BiSb3Te6 (P21/m, No. 11) by r2SCAN+rVV10 -> ΔE(VB1–VB2) 0.24 eV